{"compound": "SrLaScO4", "space_group": "#36", "method": "GGA-PBE", "unit cell volume (28 atoms) [Å³]": 421.1, "volume per atom [Å³]": 15.04}
{"compound": "FeCoAl2", "space_group": "P4/mmm", "method": "r²SCAN", "unit-cell volume [Å³]": 47.08, "number of formula units Z": 1}
{"compound": "ZrFe5P3", "space_group": "Pnma", "method": "r²SCAN", "conventional cell volume [Å³]": 437.4, "number of atoms in the cell": 36}
{"compound": "Lu2SiI2", "space_group": "#166", "method": "r2SCAN+D4", "unit-cell volume (hexagonal axes) [Å³]": 463.9, "number of formula units Z": 3}
{"compound": "Zr5In", "space_group": "#65", "method": "r²SCAN", "cell volume V (12 atoms) [Å³]": 273.2}
{"compound": "SiGe3O8", "space_group": "P-4m2", "method": "MACE-MPA-0 (machine-learned potential)", "unit cell volume (12 atoms) [Å³]": 242.8}
{"compound": "GeSiN2", "space_group": "I-42d", "method": "PET-OMat-S (machine-learned potential)", "cell volume [Å³]": 197.5, "number of formula units Z": 4}
{"compound": "delafossite YCuO2", "space_group": "#166", "method": "r²SCAN", "conventional cell volume (hexagonal axes, 12 atoms) [Å³]": 183.7}
{"compound": "wurtzite ZnTe", "method": "PET-MAD-S 1.6 (machine-learned potential)", "volume of the conventional unit cell [Å³]": 114.1, "number of atoms in the cell": 4, "volume per atom [Å³]": 28.52}
{"compound": "La6AsTe2", "space_group": "P-62m", "method": "GGA-PBE", "unit-cell volume (Z = 1) [Å³]": 284.9}
{"compound": "Rb2CaMgF6", "space_group": "#225", "method": "r²SCAN", "conventional cell volume (Z = 4) [Å³]": 610.0, "volume per atom [Å³]": 15.25}
{"compound": "Cd5S2SeTe2", "space_group": "#119", "method": "GGA-PBE", "unit cell volume [Å³]": 612.8, "number of atoms in the cell": 20, "volume per atom [Å³]": 30.64}